DFT results

At the r²SCAN level, PbV$_{2}$O$_{6}$ (space group P$\bar{3}$1m) shows a volume of the conventional unit cell (Z = 1) of 114.1 Å³.
At the r²SCAN+rVV10 level, SrYbPBr (space group R3m) shows a volume of the conventional unit cell (hexagonal axes) of 333.2 Å³ and a number of atoms in the cell of 12.
According to HSE06, BaSr$_{5}$SSe$_{3}$Te$_{2}$ (space group Cm) has a volume of the conventional unit cell (24 atoms) of 800.4 Å³.
According to PBE, TaMo$_{2}$W$_{4}$Al (space group P4/mmm) has a volume of the conventional unit cell of 129.2 Å³, a number of atoms in the cell of 8 and a volume per atom of 16.15 Å³.
At the r²SCAN level, LiCo$_{2}$SbSe$_{4}$ (space group I$\bar{4}$2m) shows a volume of the conventional unit cell of 355.6 Å³ and a number of atoms in the cell of 16.
According to HSE06, Ba$_{2}$MgGe$_{2}$O$_{7}$ (space group P$\bar{4}$2$_{1}$m) has a volume of the conventional unit cell (24 atoms) of 392.2 Å³.
According to r²SCAN+U+rVV10, FeBr$_{2}$ (space group P$\bar{3}$m1) has a volume of the conventional unit cell of 76.50 Å³ and a number of atoms in the cell of 3.
At the PET-OMat-S+D3(BJ) (machine-learned potential) level, CdMgHg$_{2}$S$_{3}$Se (space group Pm) shows a volume of the conventional unit cell of 205.0 Å³ and a number of formula units Z of 1.